First-principles data

Crystal; Symmetry; System; Method; Remark; Result
NaGe2H2(OH); #164; -; r2SCAN+rVV10; -; "density 3.05 g/cm³; energy above competing phases 89 meV/atom; cohesive energy 3.27 eV/atom"
Ta2RuCu; #99; -; r²SCAN; -; formation energy -0.1 eV per atom
KP; #19; -; r2SCAN+rVV10; -; "share of the heat-carrying phonons' scattering that is by four-phonon collisions at 300 K by the Boltzmann equation in r2SCAN 9 %; lattice thermal conductivity in its best direction at 300 K by the Boltzmann equation in r2SCAN 1.72 W/(m K)"
CsLi(N3)2; I-42d; -; r²SCAN; -; "density 2.46 g/cm³; energy above competing phases 27 meV/atom; cohesive energy 4.05 eV/atom"
Li4ZnIrO6; #5; -; HSE06; -; formation energy -1.5 eV per atom
Pb6SeTe5; #12; biaxially strained by +1.2% in the (100) plane; HSE06@PBE; -; calculated smallest direct gap 1.085 eV
Li7Co3O10; #12; -; r2SCAN+U; -; formation energy -1.6 eV per atom
AlHTe; #82; -; r²SCAN; -; "density 3.38 g/cm³; energy above competing phases 103 meV/atom; cohesive energy 2.97 eV/atom"
Ba7Be2O6Te3; #166; -; HSE06; -; calculated band gap 3.3 eV
CaNiCl3; #221; -; PBEsol; -; lowest optical phonon at the zone centre (negative if imaginary) -117.0 cm⁻¹
SrEuSiO4; Cmcm; -; r²SCAN; -; "density 5.28 g/cm³; energy above competing phases 61 meV/atom; cohesive energy 6.06 eV/atom"
Th3Cd2C; #213; -; r²SCAN; -; formation energy -0.2 eV per atom
NaLiS2; #12; (010) facet, d_slab = 6.9 Å; PBEsol; -; surface ionization energy 4.5 eV
YGaN2; #122; -; vdW-DF-C09; doubtful; mean electron effective mass 0.58 electron masses
cubic K3Sb; -; -; PBEsol; doubtful; static dielectric constant 17
SrTiN2; #14; -; r²SCAN; -; "density 4.14 g/cm³; energy above competing phases 88 meV/atom; cohesive energy 5.54 eV/atom"